rock-salt LuTe (Fm-3m, cubic)
functional: DFT-r2SCAN
density: 9.21 g/cm³
crystal binding energy relative to isolated atoms: 4.53 eV/atom
density of states at the Fermi level: 0.54 per eV per atom

tetragonal titanium rhodium aluminum germanide Ti2Rh4AlGe (P4/nmm, tetragonal)
functional: DFT-r2SCAN
density: 8.95 g/cm³
crystal binding energy relative to isolated atoms: 5.77 eV/atom
density of states at the Fermi level: 0.41 per eV per atom

cubic perovskite EuTiO3
functional: DFT-r2SCAN
density: 6.94 g/cm³
energy above the convex hull of competing phases: 13 meV/atom
crystal binding energy relative to isolated atoms: 6.53 eV/atom
density of states at the Fermi level: 0.26 per eV per atom
experiment: density = 6.952 g/cm³ (perovskite type, X-ray cell volume)

orthorhombic intermetallic Y2Co2Ga (Immm, orthorhombic)
functional: DFT-r2SCAN
density: 6.44 g/cm³
energy above the convex hull of competing phases: 70 meV/atom
crystal binding energy relative to isolated atoms: 4.43 eV/atom
density of states at the Fermi level: 0.35 per eV per atom

orthorhombic SrBiO2Cl (Cmcm, orthorhombic)
functional: r2SCAN+rVV10
density: 6.19 g/cm³
energy above the convex hull of competing phases: -56 meV/atom
crystal binding energy relative to isolated atoms: 4.60 eV/atom

cubic cesium lead mercury fluoride Cs2PbHgF6 (Fm-3m, cubic)
functional: DFT-r2SCAN
density: 6.28 g/cm³
energy above the convex hull of competing phases: 2 meV/atom
crystal binding energy relative to isolated atoms: 3.45 eV/atom

tetragonal intermetallic VIr8 (I4/mmm, tetragonal)
functional: DFT-PBE
density: 20.47 g/cm³
energy above the convex hull of competing phases: 18 meV/atom
crystal binding energy relative to isolated atoms: 7.33 eV/atom
density of states at the Fermi level: 0.86 per eV per atom

cubic intermetallic NaSrBi (F-43m, cubic)
functional: DFT-PBE
density: 4.47 g/cm³
crystal binding energy relative to isolated atoms: 2.43 eV/atom

Nd4N2S3 (Pnnm)
functional: DFT-PBE
density: 5.70 g/cm³
energy above the convex hull of competing phases: 13 meV/atom

Li4CaSn4Te7 (P21/m)
functional: r2SCAN+rVV10
density: 5.20 g/cm³
energy above the convex hull of competing phases: 34 meV/atom
crystal binding energy relative to isolated atoms: 3.30 eV/atom

LiMnFeF6 (P312)
functional: r2SCAN+U
density: 3.79 g/cm³

ZrSnB2 (P3m1)
functional: DFT-r2SCAN
density: 6.60 g/cm³
crystal binding energy relative to isolated atoms: 5.92 eV/atom
density of states at the Fermi level: 0.226 per eV per atom

monoclinic lithium iron oxide Li3FeO4 (C2, monoclinic)
functional: r2SCAN+U
density: 3.44 g/cm³
energy above the convex hull of competing phases: 121 meV/atom

rhombohedral TiGeO3 (R-3, rhombohedral)
functional: rev-vdW-DF2
density: 3.94 g/cm³
energy above the convex hull of competing phases: 43 meV/atom

triclinic niobium vanadium oxide NbVO5 (P-1, triclinic)
functional: DFT-r2SCAN
density: 4.07 g/cm³
energy above the convex hull of competing phases: 72 meV/atom
crystal binding energy relative to isolated atoms: 6.26 eV/atom

Ca2C3 (C2/m)
functional: DFT-r2SCAN
density: 2.65 g/cm³
energy above the convex hull of competing phases: -147 meV/atom
crystal binding energy relative to isolated atoms: 5.68 eV/atom

rhombohedral ordered Y2Te1.5Se1.5 (R3m, rhombohedral)
functional: r2SCAN+D4
density: 5.16 g/cm³
energy above the convex hull of competing phases: 101 meV/atom

NaEuMo2O8 (I-4)
functional: DFT-r2SCAN
density: 5.29 g/cm³
energy above the convex hull of competing phases: -49 meV/atom
crystal binding energy relative to isolated atoms: 5.58 eV/atom

hexagonal strontium oxide SrO2 (P63/mmc, hexagonal)
functional: DFT-r2SCAN
density: 3.99 g/cm³
crystal binding energy relative to isolated atoms: 4.50 eV/atom
experiment: SrO2 (tetragonal, I4/mmm): density = 4.78 g/cm³ (298 K)

rhombohedral bismuth iodide BiI3 (R-3c, rhombohedral)
functional: r2SCAN+rVV10
density: 5.87 g/cm³
energy above the convex hull of competing phases: 60 meV/atom
crystal binding energy relative to isolated atoms: 2.18 eV/atom
experiment: BiI3 (R-3): cohesive energy = 1.62 eV per atom (heats of formation); BiI3 (hexagonal, R-3): density = 5.778 g/cm³ (288 K)

tetragonal calcium rhodium phosphide CaRh4P3 (P4/mmm, tetragonal)
functional: DFT-r2SCAN
density: 7.56 g/cm³
energy above the convex hull of competing phases: 5 meV/atom
crystal binding energy relative to isolated atoms: 5.25 eV/atom
density of states at the Fermi level: 0.35 per eV per atom

orthorhombic niobium tungsten sulfide NbW3S8 (Pmm2, orthorhombic)
functional: r2SCAN+rVV10
density: 6.78 g/cm³
energy above the convex hull of competing phases: 12 meV/atom
crystal binding energy relative to isolated atoms: 5.70 eV/atom
density of states at the Fermi level: 0.21 per eV per atom

HgAlCl4 (P-1)
functional: r2SCAN+D4
density: 3.76 g/cm³
energy above the convex hull of competing phases: -5 meV/atom

tetragonal intermetallic Pt5In6 (P4/mmm, tetragonal)
functional: DFT-PBE
density: 12.90 g/cm³
energy above the convex hull of competing phases: 110 meV/atom
crystal binding energy relative to isolated atoms: 4.16 eV/atom
density of states at the Fermi level: 0.38 per eV per atom

hexagonal magnesium zinc phosphide MgZn2P2 (P63mc, hexagonal)
functional: DFT-r2SCAN
density: 3.72 g/cm³
energy above the convex hull of competing phases: 28 meV/atom
crystal binding energy relative to isolated atoms: 2.74 eV/atom

trigonal iridium beryllium silicide Ir3Be2Si (P-3m1, trigonal)
functional: DFT-PBEsol
density: 15.12 g/cm³
density of states at the Fermi level: 0.15 per eV per atom

triclinic cobalt scandium fluoride CoScF6 (P-1, triclinic)
functional: r2SCAN+U
density: 3.39 g/cm³
energy above the convex hull of competing phases: 13 meV/atom

LiSbF6 (P-31c)
functional: DFT-PBE
density: 3.57 g/cm³
energy above the convex hull of competing phases: 13 meV/atom
crystal binding energy relative to isolated atoms: 3.90 eV/atom

tetragonal intermetallic ThIrSn (P4/nmm, tetragonal)
functional: DFT-r2SCAN
density: 12.28 g/cm³
energy above the convex hull of competing phases: 309 meV/atom
crystal binding energy relative to isolated atoms: 6.10 eV/atom
density of states at the Fermi level: 0.58 per eV per atom

tetragonal barium ruthenium phosphide BaRu2P2 (I4/mmm, tetragonal)
functional: r2SCAN+rVV10
density: 6.79 g/cm³
crystal binding energy relative to isolated atoms: 5.62 eV/atom
density of states at the Fermi level: 0.32 per eV per atom

cubic sodium hydride NaH (F-43m, cubic)
functional: DFT-r2SCAN
density: 1.14 g/cm³
energy above the convex hull of competing phases: 69 meV/atom
crystal binding energy relative to isolated atoms: 1.93 eV/atom
experiment: NaH (Fm-3m): cohesive energy = 91.8 kcal/mol (298 K); NaH (rock-salt, Fm-3m): density = 1.396 g/cm³

monoclinic Cr2PoO6 (C2/c, monoclinic)
functional: r2SCAN+rVV10
density: 6.72 g/cm³
energy above the convex hull of competing phases: 78 meV/atom
crystal binding energy relative to isolated atoms: 4.81 eV/atom